Simulation summary

formula, space group, case, functional, result
La5Sn, "C2/m, #12", -, r²SCAN, electronic density of states N(EF) with SO coupling 1.24 per eV per atom
mixed-valence perovskite AuCl3Cs, -, structure relaxed with r2SCAN+rVV10, DD-RSH-CAM with spin-orbit coupling, calculated Eg 1.19 eV
AgS2Y, "Imma, #74", -, r²SCAN, distance to the convex hull 24 meV atom⁻¹; E_coh 4.77 eV per atom; density ρ 4.90 g/cm³
IrSnZr, "P-62c, #190", -, PBE+D3, E_f -0.78 eV per atom
Mo2V3W3, "Immm, #71", -, r²SCAN, σ_abs/V for a small spherical nanoparticle in water at λ = 400–700 nm 11 μm²/μm³; σ_abs/V for a small spherical nanoparticle in water at λ = 700–1350 nm 4.0 μm²/μm³
BaCuO2, Cmcm, at 600 K, r²SCAN, median phonon MFP for thermal transport 17 nm; median phonon group velocity (heat-carrying modes) 2.5 km/s; median τ of heat-carrying phonons 6.9 ps
AlC2Mn4Zn, "P-6m2, #187", -, r²SCAN, perceptual lightness L* 76; redness (a*) -1; CIE 1976 b* coordinate 4; chroma in the CIE L*a*b* colour space 4
Al4Au2La, "Pnma, #62", -, r²SCAN, Au–Al nearest-neighbor distance 2.60 Å; La–Al nearest-neighbor distance 3.09 Å